| crystal | symmetry | theory | total spin moment per formula unit [μB] |
|---|---|---|---|
| Y2Au2Sn | No. 136 | DFT-r2SCAN | 0.00 |